Computed values

Formula & Symmetry & System & Method & Result \\
\hline
NbLa$_{3}$O$_{7}$ (011) surface & C222$_{1}$ & O-terminated, with O and O beneath & DFT (r2SCAN) & offset of occupied surface levels above the VB edge 0.19 eV; directionally averaged tensile surface stress 1.4 N/m \\
α-MgH$_{2}$ (100) surface & - & H-terminated, with Mg beneath & DFT (r2SCAN) & offset of occupied surface levels above the VB edge 0.56 eV; directionally averaged tensile surface stress 0.6 N/m \\
MgH4C4O6 & C2/c & (111) surface, ending in half a plane of H over O & DFT (r2SCAN) & offset of occupied surface levels above the VB edge 0.55 eV; directionally averaged tensile surface stress -0.1 N/m \\
Cs3NiF7 & P4/mbm & (110) surface, ending in half a plane of Cs2F2 over Cs & r2SCAN+U & offset of occupied surface levels above the VB edge 0.13 eV; directionally averaged tensile surface stress 0.1 N/m \\
fluorite ThO$_{2}$ (111) surface & - & O-terminated, with Th beneath & DFT (r2SCAN) & offset of occupied surface levels above the VB edge 0.13 eV; directionally averaged tensile surface stress 3.4 N/m \\
GaBa$_{2}$SbS$_{5}$ (100) surface & Pnma & S-terminated, with Sb beneath & r2SCAN+rVV10 & offset of occupied surface levels above the VB edge 0.16 eV; directionally averaged tensile surface stress 0.3 N/m \\
NbCrBa$_{2}$O$_{6}$ (10-10) surface & P6$_{3}$/mmc & terminated by 2 O, with a half layer of Ba$_{2}$Cr$_{4}$O$_{2}$ and 4 O beneath & r2SCAN+U & offset of occupied surface levels above the VB edge 0.66 eV; directionally averaged tensile surface stress 0.2 N/m \\
Mn$_{3}$ZnO$_{7}$ (01-15) surface & R-3 & O-terminated, with O, Zn, O (out of MnO$_{2}$), MnO (out of MnO$_{2}$), Mn, O and MnO beneath & r2SCAN+U & offset of occupied surface levels above the VB edge 0.73 eV; energy of the lowest unoccupied surface state below the CBM 0.19 eV; directionally averaged tensile surface stress -0.5 N/m \\
NaCl-type SrO (100) surface & - & SrO-terminated, with SrO beneath & DFT (r2SCAN) & offset of occupied surface levels above the VB edge 0.19 eV; energy of the lowest unoccupied surface state below the CBM 0.63 eV; directionally averaged tensile surface stress 1.7 N/m \\
monoclinic GaAlO3 & C2/m & (20-1) surface, ending in Ga over O & DFT (r2SCAN) & offset of occupied surface levels above the VB edge 0.48 eV; directionally averaged tensile surface stress -2.4 N/m \\
NiPtF6 & R-3 & (0001) surface, ending in half a plane of Ni over 3 F & r2SCAN+U & offset of occupied surface levels above the VB edge 1.32 eV; directionally averaged tensile surface stress -1.5 N/m \\
NiP$_{4}$O$_{11}$ (100) surface & P2$_{1}$/c & O-terminated, with P beneath & r2SCAN+U & offset of occupied surface levels above the VB edge 0.19 eV; energy of the lowest unoccupied surface state below the CBM 0.82 eV; directionally averaged tensile surface stress 0.5 N/m \\
grossite Al$_{4}$CaO$_{7}$ (100) surface & - & terminated by a half layer of CaO, with AlO$_{2}$ beneath & DFT (r2SCAN) & offset of occupied surface levels above the VB edge 0.72 eV; energy of the lowest unoccupied surface state below the CBM 0.29 eV; directionally averaged tensile surface stress -0.7 N/m \\
VK$_{2}$O$_{2}$F$_{3}$ (100) surface & Pnma & terminated by a half layer of F, with KF beneath & DFT (r2SCAN) & offset of occupied surface levels above the VB edge 0.25 eV; energy of the lowest unoccupied surface state below the CBM 0.13 eV; directionally averaged tensile surface stress 0.0 N/m \\
CaO$_{2}$ (110) surface & Pna2$_{1}$ & O-terminated, with O and CaO beneath & DFT (r2SCAN) & offset of occupied surface levels above the VB edge 0.47 eV; energy of the lowest unoccupied surface state below the CBM 0.22 eV; directionally averaged tensile surface stress 0.4 N/m \\
CuY$_{3}$SiS$_{7}$ (11-20) surface & P6$_{3}$ & terminated by Y (out of YS), with Y, S (out of YS) and S beneath & DFT (r2SCAN) & offset of occupied surface levels above the VB edge 0.15 eV; energy of the lowest unoccupied surface state below the CBM 0.49 eV; directionally averaged tensile surface stress 0.1 N/m \\